DFT-PBEsol predicts that As₃GaIn₅P₃ (space group Cm) has a unit cell volume (24 atoms) of 619.7 Å³.
r2SCAN+D3(BJ)-ATM predicts that Cs₃Li₃Sb₂ (space group R3̄m) has a conventional cell volume (hexagonal axes) of 937.2 Å³, a number of formula units Z of 3 and a volume per atom of 39.05 Å³.
PET-OMAD-S (machine-learned potential) predicts that Al₂AsGa₂P₃ (space group P3m1) has a unit-cell volume of 167.2 Å³ and a number of atoms in the cell of 8.
PET-OMat-S (machine-learned potential) predicts that AlGaLi₂Se₂Te₂ (space group P1) has a volume of the unit cell of 433.4 Å³ and a number of formula units Z of 2.